Calculated properties

DFT-LDA predicts that SrRhAs in P63/mmc, hexagonal has a lowest zone-center optical phonon frequency (negative if imaginary) of 65.44 cm⁻¹.
r²SCAN+rVV10 gives SiO2–BaO glass (90 mol% SiO2, 10 mol% BaO) (remark: a learned potential made the glass; this method failed its lab check; its conductivities tend to be low) an AF thermal conductivity at 100 K of 0.428 W/m·K, an AF thermal conductivity at 150 K of 0.590 W/m·K, an AF thermal conductivity at 200 K of 0.704 W/m·K, an AF thermal conductivity at 250 K of 0.787 W/m·K, an AF thermal conductivity at 400 K of 0.936 W/m·K and an AF thermal conductivity at 500 K of 0.991 W/m·K.
r²SCAN+rVV10 gives a film of PtCoO2(01-12) on AlInP2(100) [zincblende (110)] (remark: this method failed a lab check: work of separation) a work of separation W_sep of 1.43 J m⁻².
HSE predicts that a neutral Tl-on-Os antisite in OsTlO3 in R-3 (40-atom cell) (remark: doubtful) has a theoretical maximum gap around the Fermi energy of 0.476 eV.
DFT-LDA gives ScPd2Zn2 in P-3m1, trigonal a formation energy per atom of -0.53 eV per atom.
BEEF-vdW gives MgLa4Zn in P4/mmm a formation energy per atom of -0.14 eV per atom.
r²SCAN+rVV10 gives a film of Ti2O(0001) on AlSb(111)B (remark: this method failed a lab check: work of separation) a work of separation W_sep of 3.07 J m⁻².
r²SCAN+rVV10 shifted to the HSE06 gap gives TiP2S6 in R3, rhombohedral a theoretical absorption onset relative to the band gap of 0.07 eV, an E_onset (direct absorption, α = 10/μm) of 2.23 eV, a direct-transition absorption coefficient α(589 nm) of 0.00 per μm and a η_max of an ideal 0.5 μm thick solar cell (direct transitions only) of 17.7 %.